Calculated properties

CsPbCo2O6 (P312) by r2SCAN+rVV10 → unit-cell volume 164.0 Å³, number of formula units Z 1
monoclinic SnGe₃Te₄ (C2/m) by DFT (r2SCAN) → unit cell volume 448.6 Å³, number of formula units Z 2
Hf2FeCu (Fm-3m) by hybrid DFT (HSE06) → cell volume 268.2 Å³, number of atoms in the cell 16
trigonal Sn₃VSe₈ (P3̄m1) by BEEF-vdW → unit cell volume (12 atoms) 318.1 Å³, volume per atom 26.51 Å³
rhombohedral Bi₂Sr₃Se₆ (R3̄m) by DFT (r2SCAN) → conventional cell volume (hexagonal axes) 1009 Å³, number of formula units Z 3
tetragonal Li₄Cs₄Te₃S (I4mm) by DFT (PBEsol) → unit-cell volume 763.0 Å³, number of formula units Z 2
hexagonal In₃PdMg₃ (P6₃/mmc) by DFT (r2SCAN) → unit-cell volume (14 atoms) 297.6 Å³, volume per atom 21.26 Å³
orthorhombic SnGaCuS₄ (Imma) by r2SCAN+rVV10 → unit cell volume (Z = 4) 534.0 Å³